Computed values

Nb8Cu [I4/mmm] by r²SCAN => unit cell volume (18 atoms) 312.8 Å³
cubic C1 Cr1 Rh6 Sc1 [F4̄3m] by PBE => unit-cell volume (Z = 4) 492.5 Å³
Zr2Co3Al [R-3m] by vdW-DF3-opt1 => volume of the conventional unit cell (hexagonal axes) 251.2 Å³, number of formula units Z 3, volume per atom 13.96 Å³
trigonal Ga2 Ge1 Li4 Ni2 [P3m1] by r²SCAN => cell volume 113.2 Å³, number of formula units Z 1
Pt3In2Sb [C2/c] by r²SCAN+rVV10 => unit cell volume 483.6 Å³, number of atoms in the cell 24
half-Heusler ScAuSn [F-43m] by PBEsol => volume of the unit cell (Z = 4) 264.5 Å³
tetragonal Au1 Cs2 I6 Li1 [I4/mmm] by r²SCAN => volume of the unit cell (20 atoms) 861.6 Å³
cubic Bi1 Li1 Pd2 [Fm3̄m] by SevenNet-l3i5 (machine-learned potential) => unit-cell volume 282.8 Å³, number of formula units Z 4, volume per atom 17.68 Å³
Ti₂ZnN MAX phase by CHGNet 0.3.0 (machine-learned potential) => conventional cell volume (Z = 2) 105.6 Å³, volume per atom 13.20 Å³
tetragonal Ba1 Mg4 Sn8 [I4/mmm] by r²SCAN => cell volume V 694.7 Å³, number of atoms in the cell 26, volume per atom 26.72 Å³
tetragonal N2 Sr1 Zr1 [I4₁/amd] by r²SCAN => cell volume 236.0 Å³, number of atoms in the cell 16
trigonal Mg1 O2 Zn1 [P3m1] by LDA => unit cell volume 91.56 Å³, number of formula units Z 2, volume per atom 11.45 Å³